[r2SCAN] HfTi2N3 (Immm): electron-phonon coupling strength = 0.81, partial λ of the lowest three phonon branches relative to λ_tot = 30 %, superconducting transition temperature = 11 K, anisotropic Tc = 11 K, McMillan superconducting critical temperature = 12 K, Allen-Dynes superconducting critical temperature = 12 K
[r2SCAN] Cm4Rh3Cu (Pmm2): average QTAIM charge on Cm = 1.18 e, Bader partial charge averaged over Rh sites = -1.30 e, Bader partial charge averaged over Cu sites = -0.82 e
[HSE06] AgVS2 (P63/mmc): theoretical smallest valence-to-conduction band separation at the same k-point = 0.21 eV
[r2SCAN] MnIr4Al3 (I4/mmm): stiffness matrix element C11 = 428 GPa, stiffness matrix element C12 = 134 GPa, stiffness matrix element C13 = 170 GPa, stiffness matrix element C33 = 386 GPa, stiffness matrix element C44 = 149 GPa, stiffness matrix element C66 = 114 GPa
[HSE06 with spin–orbit coupling] La3InO6 (Cmc21), electron transport: largest ratio of power factor to scattering time at 300 K = 3.0 ×10¹⁰ W/(m K² s), largest ratio of power factor to scattering time at 600 K = 8.0 ×10¹⁰ W/(m K² s), largest ratio of power factor to scattering time at 900 K = 14 ×10¹⁰ W/(m K² s)
[r2SCAN] HfPd2 (Fddd): electron-phonon resistivity at 300 K = 15.1 μΩ·cm
[HISS] Li3Cl2At (Imm2), biaxially strained by +1.2% in the (001) plane: average volume per atom = 24.8 Å^3/atom
[r2SCAN] Y5Pd2Sb (I4/mcm), 121Sb Mössbauer spectrum: chemical isomer shift of antimony with respect to InSb = 1.76 mm/s, Sb quadrupole coupling constant = -1.08 mm/s, electric field gradient (EFG) Vzz at antimony nuclei = 2.46 ×10²¹ V/m², ηQ(Sb) = 0.00
[r2SCAN] Co3Ni5 (Cmmm): magnetization = 1.28 T, spin polarization at EF = -66 %
[r2SCAN+U with independent particles and r2SCAN+U's gap, where absorption reaches 1 per μm] quadruple perovskite NdCu3Fe4O12: E(α = 1 μm⁻¹) = 1.04 eV
[revPBE0] zinc-blende GaN (F-43m), +1.5% uniaxial strain along [111]: theoretical band gap = 3.60 eV; vs lab value: unstrained GaN (cubic, F-43m): band gap 3.3 eV
[r2SCAN+rVV10] Cs2Au2GeS4 (Fddd): distance to the convex hull = 0.0 meV per atom, atomization energy per atom = 3.67 eV per atom, mass density = 5.55 g/cm^3, energy of formation including the spin-orbit interaction = -0.823 eV per atom
[r2SCAN] InIr4Se8 (F-43m): electronic density of states N(EF) with SO coupling = 0.57 per eV per atom
[PET-OMat-S (machine-learned potential)] Sr2RhAuN (P4/mmm): isotropic shear modulus μ (Hill approximation) = 33.60 GPa, modulus of elasticity (Hill average) = 86.20 GPa, elastic constant C11 = 103.4 GPa, elastic constant C12 = 23.39 GPa, elastic constant C13 = 32.53 GPa, elastic constant C33 = 269.2 GPa
[HSE06] (1 0 0)-oriented Cs2RuO2Cl4 surface (I4/mmm), film 14.5 angstroms in thickness: theoretical lowest direct band-gap energy E_dir = 2.989 eV
[PBEsol+SOC] Mg3MnO4 (I4/mmm) (remark: not the ground state): net magnetization = 0.62 μB per atom
[r2SCAN] TiRhIr4 (Cmmm): average interband dielectric loss factor ε″ over the 800–2500 nm band = 68
[r2SCAN+U] CaMn2O4 (P-1): E_form = -2.40 eV per atom
[r2SCAN+rVV10 with HSE06 band edges] MgB9N(10-11) [R-3m] with a Bi2Se3(0001) [R-3m] overlayer: ΔEv (Bi2Se3 relative to MgB9N) = 0.00 eV
[r2SCAN] BaIr2Ge2 (Fddd): wavelength of the reflectance dip = 700 nm, dip reflectivity R_dip = 35 %
[PET-OMat-S+D3(BJ) (machine-learned potential)] monoclinic silicon monoarsenide, at 1.5 GPa: average volume per atom = 20.8 Å^3/atom
[BEEF-vdW] (1 1 0)-oriented TiV2 surface (I4/mmm), film 10.7 angstroms in thickness: N(E) within ~0.2 eV of EF = 1.655 states/eV per atom
[r2SCAN] Ac2AgOsO8 (P-1): R(450 nm) = 36 %, R(550 nm) = 35 %, R(633 nm) = 33 %, R(650 nm) = 32 %
[r2SCAN+rVV10 shifted to the HSE06 gap] C16H14N2O3S2 (P-1): direct optical absorption onset E_onset at 1 μm⁻¹ = 3.57 eV, theoretical absorption onset relative to the band gap = 0.06 eV, direct optical absorption onset E_onset at 10 μm⁻¹ = 3.62 eV, direct-transition absorption coefficient α(589 nm) = 0.00 per μm, ideal solar cell efficiency for a 0.5 μm thick absorber with direct absorption only = 1.0 %